Compound  Symmetry  System  Functional  Result
tetragonal HgCd3S4  I-42m  -  r2SCAN+rVV10  ionisation energy of a hydrogen-like donor 14.0 meV; a_B* of a hydrogen-like donor 45.8 Å; static dielectric constant for point-charge screening 11.2
SO3  Ama2  -  r2SCAN+rVV10  calculated minimum direct energy gap 5.32 eV
orthorhombic BaSn4Bi  Immm  -  DFT (r2SCAN)  Bader partial charge averaged over Ba sites 1.24 e; Bader partial charge averaged over Sn sites -0.26 e; Bader partial charge averaged over Bi sites -0.20 e
Cu2MnO4  Fddd  -  r2SCAN+U  μ_Cu 0.35 μ_B; μ_Mn 3.41 μ_B; μ_O 0.05 μ_B
monoclinic Co2GeSi(20-1)  P21  non-spin-polarized  DFT (r2SCAN)  work function φ 4.8 eV
Ba2YTaO6  I4/m  (100) surface, 11.8 Å film  r2SCAN+D3(BJ)-ATM  surface energy 1.4 J/m2
orthorhombic Rh5Ge3  Pbam  -  DFT (r2SCAN)  bare plasma frequency ω_pl 2.52 eV; root mean square (RMS) electron velocity on the Fermi surface 2.37 ×10⁵ m/s; interconnect figure of merit ρλ 20.1 ×10⁻¹⁶ Ω m²; smallest intraband plasma frequency 1.98 eV; maximum plasma frequency 2.83 eV; resistivity–mean free path product along the best axis 16.2 ×10⁻¹⁶ Ω m²
Y4BiTeSe2  P2/m  -  r2SCAN+rVV10  unscreened plasma energy of the conduction electrons 3.48 eV; minimum unscreened ħω_p over polarizations 2.83 eV; lowest-energy plasmon 15.73 eV; solar absorptance of an opaque sample 54 %; T_vis of a 10 nm film 54 %; width of the hyperbolic region 0.44 eV
monoclinic MgGeAl2In2O8  Cm  -  hybrid DFT (HSE06)  calculated band-gap energy 2.9 eV
AlAsP (81.25% P)/AlGaP (6.25% Al) (substrate: GaP(001))  -  -  HSE06+SOC  conduction band step from AlAs0.1875P0.8125 to Al0.0625Ga0.9375P 0.583 eV; valence band step from Al0.0625Ga0.9375P to AlAs0.1875P0.8125 -0.387 eV; calculated energy gap of AlAs0.1875P0.8125 2.029 eV; calculated energy gap of Al0.0625Ga0.9375P 2.225 eV
R-3 ZnTiO3(10-14) on I4/mmm Ba2HfS4(001)  -  -  r2SCAN+rVV10 with HSE06 band edges  valence band step from Ba2HfS4 to ZnTiO3 -2.02 eV; conduction band step from Ba2HfS4 to ZnTiO3 1.11 eV
tetragonal Nb3Si2  P4/mbm  -  rev-vdW-DF2  D(E) averaged from about 0.4 eV below to about 0.4 eV above E_F 0.601 states/eV per atom